{"compound": "monoclinic Ga₆P₄AsSb", "space_group": "Pm, #6", "system": "neutral antimony on the gallium site (site 4 of 6), relative to the pure elements, supercell of 24 atoms", "method": "LDA", "remark": "doubtful: it includes the strain energy of another functional's geometry", "formation energy [eV]": 2.22}